Calculated properties

Task: estimate the PET-MAD-S 1.6 (machine-learned potential) result for AgCuIn [I4mm] (-1.5% isotropic strain within the (100) plane).
Answer: lowest Γ-point phonon frequency excluding acoustic modes (imaginary reported as negative) 109.4 cm-1

Task: estimate the DFT-r2SCAN result for Cu2Ga2Se3S [C2].
Answer: rate of change of the top mode's frequency with pressure 7.3 cm-1/GPa, Grüneisen parameter γi of the highest-wavenumber mode 1.63, lowest mode Grüneisen parameter γi, excluding modes below 50 cm-1 -0.9 and K0 73 GPa